Calculated properties

Within r²SCAN with independent particles and HSE06's gap, at long wavelengths, Ba2HfO4 [No. 139] (gap: HSE06, wavelength: 589, thickness: 500) is found to have a zero-frequency IPA refractive index n(0) of 1.966 and an independent-particle birefringence Δn in the long-wavelength limit of 0.038.